Simulation summary

With hybrid DFT (HSE06), we obtain for Yb3SbIBr2 [P4/mmm] a calculated least direct gap of 1.21 eV, a calculated band gap with spin-orbit coupling of 0.96 eV and a calculated least direct gap with spin-orbit coupling of 0.96 eV. With hybrid DFT (HSE06), we obtain for Cd3Zn2TeSe4 [Imm2, No. 44] a calculated least direct gap of 1.28 eV, a calculated band gap with spin-orbit coupling of 1.20 eV and a calculated least direct gap with spin-orbit coupling of 1.20 eV. Calculations on TiPoO4 [Pnc2] with r2SCANh yield a calculated least direct gap of 4.04 eV and a density of 7.13 g/cm³. Calculations on chalcopyrite BeGeAs2 with hybrid DFT (HSE06) yield a calculated least direct gap of 1.69 eV. With hybrid DFT (HSE06), we obtain for MgGaAlSe4 [I-4] a calculated least direct gap of 3.27 eV, a calculated band gap with spin-orbit coupling of 3.13 eV and a calculated least direct gap with spin-orbit coupling of 3.13 eV. Calculations on lithium hexafluoroantimonate [R-3, No. 148] with hybrid DFT (HSE06) yield a calculated least direct gap of 7.70 eV. With HSEsol, we obtain for KGaSnSe4 [I222, No. 23] a calculated least direct gap of 2.71 eV. In the lab, KGaSnSe4 (γ, cubic, Pa-3) shows a band gap of 2.1 eV. Calculations on KSbB2O6 [Cc, No. 9] with hybrid DFT (HSE06) yield a calculated least direct gap of 5.24 eV. With hybrid DFT (HSE06), we obtain for Ag2CoPdF6 [P-1, No. 2] a calculated least direct gap of 2.92 eV. Calculations on LaAsSe3 [Pnma, No. 62] with hybrid DFT (HSE06) yield a calculated least direct gap of 1.02 eV and a calculated band gap with spin-orbit coupling of 0.70 eV. With hybrid DFT (HSE06), we obtain for normal spinel magnesium aluminate a calculated least direct gap of 7.24 eV. Calculations on AuGaTe2 [P1, No. 1] with hybrid DFT (HSE06) yield a calculated least direct gap of 1.52 eV, a calculated band gap with spin-orbit coupling of 0.88 eV and a calculated least direct gap with spin-orbit coupling of 1.37 eV. With hybrid DFT (HSE06), we obtain for KHgMnCl5 [C2/c, No. 15] a calculated least direct gap of 3.11 eV and a calculated band gap with spin-orbit coupling of 3.09 eV. Calculations on GdCd4O(BO3)3 [Cm] with DFT (r2SCAN) yield a calculated least direct gap of 2.72 eV. With r2SCAN+U, we obtain for Sr3Mn2PuO9 [P-3m1] a calculated least direct gap of 0.45 eV and a calculated band gap with spin-orbit coupling of 0.38 eV. With hybrid DFT (HSE06), we obtain for SrCuVO4(OH) [P2_12_12_1, No. 19] a calculated least direct gap of 3.98 eV.